DFT results

| Formula | Symmetry | Theory | Result |
|---|---|---|---|
| TaNb7AlGaGe2 | #1 | r2SCAN meta-GGA | unit-cell volume 204.6 Å³; number of formula units Z 1; volume per atom 17.05 Å³ |
| CdSn4S2Te3 | #139 | PET-MAD-S 1.6 (machine-learned potential) | cell volume (Z = 2) 578.2 Å³; volume per atom 28.91 Å³ |
| SrNiGe | #129 | MACE-MPA-0 (machine-learned potential) | cell volume 135.6 Å³; number of formula units Z 2 |
| Tl2BaPb2Te4 | #12 | GGA-PBEsol | unit cell volume 642.4 Å³; number of atoms in the cell 18 |
| Mg4Rh8Al3Si | #221 | GGA-PBEsol | conventional cell volume 216.3 Å³; number of formula units Z 1; volume per atom 13.52 Å³ |
| FeAuF6 | #148 | r²SCAN+rVV10 | unit cell volume (hexagonal axes, Z = 3) 308.3 Å³ |
| Al2O3 | #194 | rigid-ion Morse (force field) | volume of the conventional unit cell 87.71 Å³; number of formula units Z 2 |
| ilmenite-type NaMgCl3 | - | r²SCAN+rVV10 | conventional cell volume (hexagonal axes, 30 atoms) 669.0 Å³ |
| tetragonal AgInS2 | - | PET-OMat-S (machine-learned potential) | unit cell volume 403.6 Å³; number of atoms in the cell 16; volume per atom 25.23 Å³ |
| Te-I | - | GGA-PBEsol | cell volume V (3 atoms) 97.51 Å³ |
| GaS | #166 | CHGNet 0.3.0+D3(BJ) (machine-learned potential) | unit-cell volume (hexagonal axes) 249.0 Å³; number of atoms in the cell 12 |
| Cu3Al3SiSe8 | #81 | HSE06 hybrid DFT | volume of the unit cell 339.3 Å³; number of formula units Z 1; volume per atom 22.62 Å³ |
| Dy4Ge3Se3S9 | #161 | r2SCAN meta-GGA | volume of the unit cell (hexagonal axes, 114 atoms) 2527 Å³ |
| ordered Sr0.5Ba0.5TiO3 | #123 | GGA-PBEsol | volume of the unit cell 121.5 Å³; number of atoms in the cell 10; volume per atom 12.15 Å³ |
| EuHf(SO4)3 | R3c | r2SCAN meta-GGA | volume of the unit cell (hexagonal axes, 102 atoms) 1669 Å³; volume per atom 16.36 Å³ |
| ordered ZnS0.5Se0.5 | #160 | r2SCAN meta-GGA | volume of the conventional unit cell (hexagonal axes, 12 atoms) 253.3 Å³ |
| AgHgInS3 | #8 | GGA-PBEsol | volume of the conventional unit cell 292.7 Å³; number of formula units Z 2 |
| CaCu2SiSe3Te | #8 | r2SCAN meta-GGA | unit cell volume 385.8 Å³; number of atoms in the cell 16 |
| ZnSnP2 | #115 | DFT-LDA | conventional cell volume 86.46 Å³; number of formula units Z 1; volume per atom 21.62 Å³ |
| CuNbO2F2 | #63 | r2SCAN meta-GGA | unit-cell volume (24 atoms) 305.0 Å³ |
| Y4SnTe4 | #12 | GGA-PBEsol | cell volume V 560.8 Å³; number of atoms in the cell 18 |
| LaIn2BiTe4 | #10 | HISS | volume of the conventional unit cell (Z = 1) 287.9 Å³ |
| BaSbO2Cl | #63 | HSE06 hybrid DFT | unit cell volume 422.8 Å³; number of formula units Z 4 |
| ilmenite CdSnO3 | R-3 | r²SCAN+rVV10 | conventional cell volume (hexagonal axes) 386.1 Å³; number of formula units Z 6 |